DFT results

r²SCAN+DMFT at 600 K with J = 1 eV run on CaFeO3 (Pnma), j: 1.0, double counting: following, bands: r2scan, kelvin: 600 finished: percentage of magnetic-ion-derived states at the poorer edge of the DMFT gap Eg, reported as 0 if Eg is zero or set by a wide band = 0.00 %
r²SCAN+DMFT at 600 K with U = 4.1 eV and a fixed double counting run on tetragonal Ti3Ge (I-4, tetragonal), u: 4.1, double counting: fixed, bands: r2scan, kelvin: 600 finished: percentage of magnetic-ion-derived states at the poorer edge of the DMFT gap Eg, reported as 0 if Eg is zero or set by a wide band = 0.00 %
PBEsol+DMFT at 600 K with a fixed double counting run on orthorhombic RuNiSc (Imma, orthorhombic) finished: percentage of magnetic-ion-derived states at the poorer edge of the DMFT gap Eg, reported as 0 if Eg is zero or set by a wide band = 0.00 %
r²SCAN+DMFT at 600 K with a fixed double counting run on WFe2 (P63/mmc) finished: percentage of magnetic-ion-derived states at the poorer edge of the DMFT gap Eg, reported as 0 if Eg is zero or set by a wide band = 0.00 %
r²SCAN+DMFT at 600 K with a fixed double counting run on Fe8Rh3Pd (P4/mmm) finished: percentage of magnetic-ion-derived states at the poorer edge of the DMFT gap Eg, reported as 0 if Eg is zero or set by a wide band = 0.00 %, average long-lived magnetic moment of the Fe atoms from DMFT = 2.42 μ_B
PBEsol+DMFT at 600 K run on monoclinic CoB2O4 (Cc, monoclinic) finished: percentage of magnetic-ion-derived states at the poorer edge of the DMFT gap Eg, reported as 0 if Eg is zero or set by a wide band = 92 %
PBEsol+DMFT at 600 K with a fixed double counting run on tetragonal PtCo4 (I4/m, tetragonal), double counting: fixed, bands: pbesol, kelvin: 600 finished: percentage of magnetic-ion-derived states at the poorer edge of the DMFT gap Eg, reported as 0 if Eg is zero or set by a wide band = 0.00 %
PBEsol+DMFT at 600 K run on Ni4Ta2O9 (P-3c1) finished: percentage of magnetic-ion-derived states at the poorer edge of the DMFT gap Eg, reported as 0 if Eg is zero or set by a wide band = 11 %
r²SCAN+DMFT at 600 K with a fixed double counting run on CuAu-type PtNi, double counting: fixed, kelvin: 600 finished: percentage of magnetic-ion-derived states at the poorer edge of the DMFT gap Eg, reported as 0 if Eg is zero or set by a wide band = 0.00 %
r²SCAN+DMFT at 600 K run on monoclinic IrScO4 (P2/c, monoclinic), double counting: following, bands: r2scan, kelvin: 600 finished: percentage of magnetic-ion-derived states at the poorer edge of the DMFT gap Eg, reported as 0 if Eg is zero or set by a wide band = 0.00 %
PBEsol+DMFT at 600 K with a fixed double counting run on tetragonal In2FeMn (P4/mmm, tetragonal) finished: percentage of magnetic-ion-derived states at the poorer edge of the DMFT gap Eg, reported as 0 if Eg is zero or set by a wide band = 0.00 %, average long-lived magnetic moment of the Mn atoms from DMFT = 3.41 μ_B
r²SCAN+DMFT at 600 K with U = 7 eV run on Ba3CrN3 (P63/m), u: 7.0, double counting: following, bands: r2scan, kelvin: 600 finished: percentage of magnetic-ion-derived states at the poorer edge of the DMFT gap Eg, reported as 0 if Eg is zero or set by a wide band = 0.00 %
PBEsol+DMFT at 600 K with U = 8 eV run on hexagonal V3Mn2O8 (P6_3, hexagonal), u: 8.0, double counting: following, bands: pbesol, kelvin: 600 finished: percentage of magnetic-ion-derived states at the poorer edge of the DMFT gap Eg, reported as 0 if Eg is zero or set by a wide band = 83 %
PBEsol+DMFT at 600 K with a fixed double counting run on Na2LiMnAs2 (Ibam) finished: percentage of magnetic-ion-derived states at the poorer edge of the DMFT gap Eg, reported as 0 if Eg is zero or set by a wide band = 0.00 %
PBEsol+DMFT at 600 K with a fixed double counting run on tetragonal Fe2B (I4/mcm) finished: percentage of magnetic-ion-derived states at the poorer edge of the DMFT gap Eg, reported as 0 if Eg is zero or set by a wide band = 0.00 %, average long-lived magnetic moment of the Fe atoms from DMFT = 1.09 μ_B
PBEsol+DMFT at 600 K with a fixed double counting run on tetragonal Rh5TiSc2B2 (P4/mbm, tetragonal) finished: percentage of magnetic-ion-derived states at the poorer edge of the DMFT gap Eg, reported as 0 if Eg is zero or set by a wide band = 0.00 %